First-principles data

Compound	Space group	Functional	Remark	Result
tetragonal LaScAs	P4/nmm, tetragonal	r2SCAN+rVV10	-	spectral reflectance R(λ) at 450 nm 32 %; spectral reflectance R(λ) at 550 nm 38 %; spectral reflectance R(λ) at 633 nm 40 %; spectral reflectance R(λ) at 650 nm 40 %
trigonal SrSnSeO₆	P312, trigonal	vdW-DF2	-	V/N 14.8 Å³/atom
tetragonal Sr₂CaRuO₆	I4/m, tetragonal	DFT (r2SCAN)	-	lattice constant a 5.679 Å; c lattice constant 8.399 Å; calculated density 5.056 g/cc; average nearest-neighbor distance ⟨d_NN⟩ 2.079 Å; distance from ruthenium to the closest atom in its first coordination shell 1.897 Å; longest Ru–neighbour distance in the first coordination sphere 1.948 Å
monoclinic Ba₂Pd₂As	C2/m, monoclinic	r2SCAN+rVV10	-	lightness (L*) 70; CIE a* -2; CIELAB b* 1; C* 2
InPo	P63/mmc	r2SCAN+rVV10	-	electronic density of states N(E_F) with SO coupling 0.018 per eV per atom
monoclinic Sr₃Pt₂In₃	C2/m, monoclinic	DFT (r2SCAN)	-	4d-projected local density of states at the Fermi level per eV per strontium atom 0.31; 5d-projected local density of states at the Fermi level per eV per platinum atom 0.17; 5s-projected local density of states at the Fermi level per eV per indium atom 0.048; 5p-projected local density of states at the Fermi level per eV per indium atom 0.56
YCoIn2	Cmcm	DFT (r2SCAN)	metallic, and in good metals electrons carry most of the heat	bulk-to-shear modulus ratio 2.12; longitudinal sound velocity v_L 4.09 km/s; transverse elastic wave velocity v_t 2.20 km/s; average elastic wave velocity v_m 2.46 km/s; θ_Debye 265 K; minimum lattice thermal conductivity 0.62 W/mK
KNiAl2(PO4)3·2H2O	C2/c	r2SCAN+U	-	rms displacement of K along the a axis at 298 K 0.188 Å; rms displacement of K along the b axis at 298 K 0.130 Å; rms vibrational amplitude of potassium in the c direction at 298 K 0.237 Å; rms displacement of Ni along the a axis at 298 K 0.075 Å; rms displacement of Ni along the b axis at 298 K 0.079 Å; rms vibrational amplitude of nickel in the c direction at 298 K 0.087 Å